{"compound": "V2Sr3H2O5", "space_group": "Immm, no. 71", "method": "DFT (r2SCAN)", "mean phonon frequency (Sr) [cm-1]": 142, "mean phonon frequency (V) [cm-1]": 288, "mean phonon frequency (O) [cm-1]": 381, "mean phonon frequency (H) [cm-1]": 1070}
{"compound": "SnSeS", "space_group": "C2/m", "system": "at 300 K", "method": "r2SCAN+rVV10", "lattice thermal conductivity (a) [W/(m K)]": 1.8, "lattice thermal conductivity (b) [W/(m K)]": 12, "lattice thermal conductivity (c) [W/(m K)]": 12}
{"compound": "non-crystalline Fe0.64Si0.14B0.22", "method": "DFT (r2SCAN)", "remark": "a learned potential made the glass", "density [g/cm³]": 6.757, "mean coordination": 11.8, "mean bond length [Å]": 2.445, "formation energy [eV/atom]": -0.054}
{"compound": "Ga2ZnFe5", "space_group": "I4/mmm, no. 139", "method": "DFT (r2SCAN)", "resistivity times mean free path along worst axis [×10⁻¹⁶ Ω m²]": 15.0, "spin polarisation of current [%]": 67}
{"compound": "wurtz-stannite CdCu2SiSe4", "system": "P incorporated on the Si sublattice (P_Si), under the most favorable growth conditions for the defect", "method": "r2SCAN with HSE06 band edges", "formation energy with Fermi level at valence band top (charge +1) [eV]": 0.89, "formation energy with Fermi level at valence band top (charge 0) [eV]": 1.93, "formation energy with Fermi level at valence band top (charge -1) [eV]": 3.13}
{"compound": "Ba2YScS5", "space_group": "Cmc21", "system": "electrons", "method": "HSE06 + spin-orbit coupling", "Seebeck coefficient at 600 K (doping 1e+18 per cm³) [μV/K]": -514, "Seebeck coefficient at 600 K (doping 1e+19 per cm³) [μV/K]": -318, "Seebeck coefficient at 600 K (doping 1e+20 per cm³) [μV/K]": -142}
{"compound": "Au2Pd2Ca7", "space_group": "Imm2, no. 44", "method": "DFT (r2SCAN)", "states at the Fermi level [per eV per atom]": 0.45}
{"compound": "Bi2RuZr3Y3", "space_group": "P-62m, no. 189", "method": "r2SCAN+rVV10", "resistivity times mean free path along worst axis [×10⁻¹⁶ Ω m²]": 40.8, "spin polarisation of current [%]": 34}
{"compound": "Lu4In2C3At6", "space_group": "C2/m", "method": "r2SCAN+D3(BJ)", "mean distance from Lu to its 3 nearest neighbours [Å]": 2.512, "mean distance from In to its 3 nearest neighbours [Å]": 2.503}
{"compound": "InRuCaGe2", "space_group": "P2_1/m, no. 11", "system": "spin-unpolarized", "method": "DFT (r2SCAN)", "density [g/cm³]": 6.33, "cohesive energy [eV/atom]": 4.13, "states at Fermi level [per eV per atom]": 0.415}
{"compound": "GaHf2N", "space_group": "P6_3/mmc, no. 194", "method": "AM05", "volume [Å³ per atom]": 15.0}
{"compound": "PtSnS2Se2", "space_group": "P3m1, no. 156", "method": "GW (G0W0@r2SCAN)", "calculated smallest direct gap [eV]": 2.038}
{"compound": "PdK2H6", "space_group": "Fm-3m, no. 225", "method": "r2SCAN+D3(BJ)-ATM", "volume [Å³ per atom]": 14.5}
{"compound": "Zn3Ca5", "space_group": "I4/mcm, no. 140", "method": "DFT (r2SCAN)", "resistivity times mean free path along worst axis [×10⁻¹⁶ Ω m²]": 24.3, "spin polarisation of current [%]": -22}
{"compound": "sillenite-type bismuth silicon oxide", "system": "Bi vacancy (V_Bi)", "method": "r2SCAN with HSE06 band edges", "zero phonon line (electron capture at charge +1) [eV]": 2.27, "relaxation energy (electron capture at charge +1) [eV]": 1.45, "mean phonon energy (electron capture at charge +1) [meV]": 94, "classical barrier to nonradiative capture (electron capture at charge +1) [eV]": 0.11}
{"compound": "ZrAg2SeS2", "space_group": "C2/m, no. 12", "method": "r2SCAN shifted to the HSE06 gap", "refractive index at long wavelengths": 2.84, "electronic permittivity": 8.09, "refractive index at 589 nm": 3.45, "birefringence at long wavelengths": 0.156, "birefringence at 589 nm": 0.598, "onset of direct absorption at 1 per μm [eV]": 1.84}